First-principles data

Task: estimate the HSE06 result for SrVF6 (R-3m).
Answer: cell volume (hexagonal axes) 310.8 Å³, number of formula units Z 3 and volume per atom 12.95 Å³

Q: What does SevenNet-0 (machine-learned potential) give for SnHf3O8 (Immm)?
A: The cell volume is 305.1 Å³, the number of formula units Z is 2 and the volume per atom is 12.71 Å³.

Task: estimate the rigid-ion Morse (force field) result for AlFeO3 (R-3c).
Answer: cell volume (hexagonal axes) 281.9 Å³, number of atoms in the cell 30 and volume per atom 9.396 Å³

Q: What does PBEsol give for Sc3Te (Cmcm)?
A: The cell volume (Z = 4) is 364.8 Å³.

Task: estimate the PBEsol result for TiRu3O8 (Immm).
Answer: cell volume (Z = 2) 248.8 Å³

Q: What does r2SCAN give for MgZnCdS3 (P1)?
A: The cell volume is 268.9 Å³ and the number of formula units Z is 2.

Task: estimate the PBE result for YAgGe (P-62m).
Answer: cell volume (9 atoms) 188.4 Å³

Q: What does optB86b-vdW give for K2CP2 (C2/m)?
A: The cell volume (10 atoms) is 282.3 Å³.

Q: What does AM05 give for LiAg2Si (Fm-3m)?
A: The cell volume (Z = 4) is 235.0 Å³ and the volume per atom is 14.69 Å³.

Task: estimate the r2SCAN result for Mg2Mn6CN (P4/mmm).
Answer: cell volume (Z = 1) 133.4 Å³

Q: What does PET-OMAD-S+D3(BJ) (machine-learned potential) give for InGaSb2 (Ima2)?
A: The cell volume is 971.9 Å³ and the number of formula units Z is 8.

Task: estimate the MACE-MPA-0 (machine-learned potential) result for Au2In2Sb (P-3m1).
Answer: cell volume (5 atoms) 124.0 Å³ and volume per atom 24.80 Å³

Task: estimate the HSE06 result for MgHg2SSe2 (P1).
Answer: cell volume 162.9 Å³, number of atoms in the cell 6 and volume per atom 27.14 Å³

Task: estimate the PBEsol result for TaP (I4_1md).
Answer: cell volume 124.0 Å³ and number of formula units Z 4

Q: What does r2SCAN give for Eu2Zn2GeSn (P-6m2) (remark: doubtful: it relaxed to a cell whose proportions differ from the given one's by over 8%)?
A: The cell volume (6 atoms) is 147.4 Å³.

Q: What does r2SCAN give for La2AuZnSi2 (P-6m2)?
A: The cell volume (Z = 1) is 139.0 Å³.